{"formula": "Sn2BiSbS5", "sg": "Cmc21", "case": "on the lattice of Sn2BiSbSe5", "xc": "r²SCAN", "average nearest-neighbor distance [Å]": 2.642, "mean first-shell distance ⟨R⟩ for the S site [Å]": 3.063}
{"formula": "AlIrMnO₆", "sg": "P-31c, No. 163", "xc": "r2SCAN+U", "magnitude of ms(Mn) with SOC [Bohr magnetons]": 2.92, "magnitude of ms(Ir) with SOC [Bohr magnetons]": 0.72, "magnitude of ms(O) with SOC [Bohr magnetons]": 0.16, "net spin magnetic moment including spin–orbit interaction [μB per formula unit]": 1.24}